Calculated properties

- AgNiPd2O6 (space group C2/m): r²SCAN+U vibrational entropy (50 K) 21 J/(mol K), vibrational entropy (100 K) 55 J/(mol K), vibrational entropy (200 K) 128 J/(mol K), vibrational entropy (298 K) 194 J/(mol K), vibrational entropy (600 K) 343 J/(mol K), vibrational entropy (1000 K) 465 J/(mol K)
- HfPd9Sn2 (space group P4/mmm): r²SCAN energy above hull 0.0 meV/atom, cohesive energy 4.78 eV/atom, states at Fermi level 0.18 per eV per atom, unenhanced Sommerfeld coefficient 5.0 mJ/(mol K²), density 11.92 g/cm³, formation energy with spin-orbit coupling -0.631 eV/atom
- intermetallic RhPdCu3 (space group Cm, no. 8): r²SCAN energy above hull 69 meV/atom, cohesive energy 4.26 eV/atom, states at Fermi level 0.64 per eV per atom, unenhanced Sommerfeld coefficient 7.55 mJ/(mol K²), density 10.43 g/cm³
- V10Si6N (space group P-31m): r²SCAN energy above hull 0.0 meV/atom, cohesive energy 5.43 eV/atom, states at Fermi level 0.67 per eV per atom, unenhanced Sommerfeld coefficient 27.0 mJ/(mol K²), density 5.51 g/cm³
- Co3NP (space group Cmcm, no. 63): PBEsol+DMFT electronic heat capacity coefficient γ 5.025 mJ/(mol K²)
- Ta3PtN (space group P21/m): r²SCAN energy above hull 96 meV/atom, cohesive energy 7.67 eV/atom, states at Fermi level 0.54 per eV per atom, unenhanced Sommerfeld coefficient 6.35 mJ/(mol K²), density 17.12 g/cm³, formation energy with spin-orbit coupling -0.802 eV/atom
- SrGaAsO (space group P63mc): r²SCAN vibrational entropy (50 K) 12.4 J/(mol K), vibrational entropy (100 K) 39.6 J/(mol K), vibrational entropy (200 K) 86.4 J/(mol K), vibrational entropy (298 K) 120.4 J/(mol K), vibrational entropy (600 K) 185.6 J/(mol K), vibrational entropy (1000 K) 235.6 J/(mol K)
- Fe2Co2Al3Si (space group P4/mmm), P4/mmm order with 25% unlike pairs: PBEsol+DMFT electronic heat capacity coefficient γ 15.624 mJ/(mol K²)
- BaSrGa2Se5 (barium strontium gallium selenide) (space group Pbca, no. 61): PET-MAD, harmonic, on a structure that the potential relaxed and DFT didn't ratio of the lowest phonon gap's upper edge to its lower (1 if there is no gap) by a learned potential 1.1, zero-point energy by a learned potential 24.9 meV per atom, vibrational entropy at 298 K by a learned potential 359.1 J/(mol K)
- MgFe(CO3)2 (space group P-1, no. 2): r²SCAN+U isochoric heat capacity (50 K) 14 J/(mol K), isochoric heat capacity (100 K) 58 J/(mol K), isochoric heat capacity (200 K) 118 J/(mol K), isochoric heat capacity (298 K) 152 J/(mol K), isochoric heat capacity (600 K) 205 J/(mol K), isochoric heat capacity (1000 K) 230 J/(mol K)
- Cs6TlGaSb4 (space group P21/m): r²SCAN, harmonic ratio of the lowest phonon gap's upper edge to its lower (1 if there is no gap) by r2SCAN 1.28, zero-point energy by r2SCAN 12.3 meV per atom, vibrational entropy at 298 K by r2SCAN 706 J/(mol K)
- intermetallic Na6Au2Ga (space group R-3m, no. 166): r²SCAN energy above hull 22 meV/atom, cohesive energy 2.00 eV/atom, states at Fermi level 0.43 per eV per atom, unenhanced Sommerfeld coefficient 9.18 mJ/(mol K²), density 4.42 g/cm³, formation energy with spin-orbit coupling -0.207 eV/atom
- Ti2PtCu2AuZn2 (space group P-4m2, no. 115): r²SCAN energy above hull 37 meV/atom, cohesive energy 4.07 eV/atom, states at Fermi level 0.64 per eV per atom, unenhanced Sommerfeld coefficient 12.00 mJ/(mol K²), density 10.73 g/cm³, formation energy with spin-orbit coupling -0.423 eV/atom
- intermetallic LaIn2 (space group P6/mmm, no. 191): r²SCAN energy above hull 16 meV/atom, cohesive energy 3.56 eV/atom, states at Fermi level 0.54 per eV per atom, unenhanced Sommerfeld coefficient 3.81 mJ/(mol K²), density 7.21 g/cm³
- Ba3ZnNb2O9 (barium zinc niobium oxide) (space group P-3m1, no. 164): r²SCAN, quasi-harmonic to first order, at constant pressure, with the electrons' part, if any heat capacity at constant pressure at 300 K by r2SCAN 314 J/(mol K)
- NiVO4 (space group Imma), +2.4% biaxial strain in the (001) plane, other dimensions held: PBEsol+DMFT electronic heat capacity coefficient γ 26.652 mJ/(mol K²)
- Si0.66Y0.23P0.11Ox glass: r²SCAN+rVV10 (remark: a learned potential made the glass) vibrational entropy at 300 K 1.90 k_B per atom, zero-point energy 96.3 meV/atom
- YScSb2 (yttrium scandium antimonide) (space group R-3m, no. 166): r²SCAN lowest optical phonon at the zone centre (negative if imaginary) 119.4 cm⁻¹, mean linear thermal expansion coefficient at 300 K 10.32 10⁻⁶/K, thermal expansion coefficient across the c axis at 300 K 10.52 10⁻⁶/K, thermal expansion coefficient along the c axis at 300 K 9.924 10⁻⁶/K, mean Grüneisen parameter at 300 K 1.428, heat capacity at constant pressure at 300 K 97.52 J/(mol K)
- intermetallic ZrTaSn (space group P4/nmm, no. 129): r²SCAN energy above hull 41 meV/atom, cohesive energy 6.02 eV/atom, states at Fermi level 0.45 per eV per atom, unenhanced Sommerfeld coefficient 3.21 mJ/(mol K²), density 10.24 g/cm³, formation energy with spin-orbit coupling -0.386 eV/atom
- Zr4InBiN2 (space group P-6m2): r²SCAN energy above hull 106 meV/atom, cohesive energy 5.74 eV/atom, states at Fermi level 0.59 per eV per atom, unenhanced Sommerfeld coefficient 11.20 mJ/(mol K²), density 8.34 g/cm³, formation energy with spin-orbit coupling -1.106 eV/atom
- HgSO4 (space group Pmn21, no. 31): r²SCAN vibrational entropy (50 K) 23.4 J/(mol K), vibrational entropy (100 K) 55.2 J/(mol K), vibrational entropy (200 K) 103.2 J/(mol K), vibrational entropy (298 K) 140.4 J/(mol K), vibrational entropy (600 K) 222.0 J/(mol K), vibrational entropy (1000 K) 292.2 J/(mol K); vs experiment: standard entropy = 140 J/(mol K) (298 K)
- B2 ZnY (space group Pm-3m): PET-OMAD-S (machine-learned potential) mean linear thermal expansion coefficient at 300 K 13.26 10⁻⁶/K, mean Grüneisen parameter at 300 K 1.275, heat capacity at constant pressure at 300 K 49.36 J/(mol K), entropy at 298.15 K 84.90 J/(mol K)
- Y2Ni2Au (space group Cmmm): PBEsol+DMFT electronic heat capacity coefficient γ 10.415 mJ/(mol K²)
- Ti2TaAl3 (space group Cmmm), -1.2% uniaxial strain along [100]: PBEsol+DMFT electronic heat capacity coefficient γ 10.380 mJ/(mol K²)